Calculated properties

hexagonal Co$_4$GeP (P$\bar{6}$m2)
functional: DFT (PBE)
unit cell volume (Z = 1): 65.62 Å³

orthorhombic CaFeO$_4$Sm (Aem2)
functional: r2SCAN+U
unit cell volume: 353.6 Å³
number of formula units Z: 4

tetragonal Ga$_4$Yb (I4/mmm)
functional: DFT (r2SCAN)
unit cell volume: 193.6 Å³
number of formula units Z: 2
volume per atom: 19.36 Å³

Sr2ZrSnO6 (P4/mmm)
functional: rigid-ion Morse (force field)
unit cell volume: 139.3 Å³
number of formula units Z: 1
volume per atom: 13.93 Å³

rhombohedral AgIrLa$_2$ (R3m)
functional: r2SCAN+rVV10
unit cell volume (hexagonal axes): 341.8 Å³
number of formula units Z: 3

pyrochlore Bi$_2$O$_7$Rh$_2$
functional: DFT (LDA)
unit cell volume (88 atoms): 1051 Å³

orthorhombic Cs$_2$Pt$_3$S$_4$ (Fmmm)
functional: DFT (PBEsol)
unit cell volume (Z = 4): 950.5 Å³
volume per atom: 26.40 Å³

orthorhombic Ba$_2$O$_4$PbSr (Cmmm)
functional: DFT (PBEsol)
unit cell volume (Z = 2): 302.7 Å³

hexagonal C$_3$MoSi$_2$ (P6$_3$mc)
functional: PET-OMat-S (machine-learned potential)
unit cell volume: 134.8 Å³
number of formula units Z: 2

orthorhombic Cs$_2$Ge$_3$Se$_8$Zn (P2$_1$2$_1$2$_1$)
functional: DFT (LDA)
unit cell volume: 1544 Å³
number of atoms in the cell: 56

monoclinic InO$_6$SbZr (P2)
functional: r2SCAN+rVV10
unit cell volume (18 atoms): 222.3 Å³

spinel MgGa2O4 (Fd-3m)
functional: revPBE
unit cell volume: 628.6 Å³
number of formula units Z: 8
volume per atom: 11.22 Å³